Computed values

Q: What does DFT-PBE give for InAg (space group P4/mmm)?
A: The unit-cell volume is 42.23 Å³ and the number of atoms in the cell is 2.

Q: What does DFT-r2SCAN give for Fe2AlGe (space group Fm-3m)?
A: The unit-cell volume is 187.4 Å³ and the number of atoms in the cell is 16.

Task: estimate the DFT-r2SCAN result for Ni2Cd5O8 (space group Immm).
Answer: unit-cell volume (30 atoms) 375.6 Å³

Q: What does PET-OMat-S (machine-learned potential) give for AgZr2C (space group P6_3/mmc)?
A: The unit-cell volume (Z = 2) is 139.5 Å³.

Q: What does DFT-r2SCAN give for CuCsF5 (space group C2/m)?
A: The unit-cell volume is 504.0 Å³ and the number of formula units Z is 4.

Task: estimate the DFT-PBEsol result for MgCd2HgTe4 (space group I-4).
Answer: unit-cell volume 545.5 Å³ and number of formula units Z 2

Task: estimate the DFT-PBEsol result for Ta3Fe3Ni3Al2Ga (space group Imm2).
Answer: unit-cell volume 308.6 Å³, number of atoms in the cell 24 and volume per atom 12.86 Å³

Q: What does PET-OMAD-S (machine-learned potential) give for NiAs-type AlP?
A: The unit-cell volume (Z = 2) is 63.56 Å³.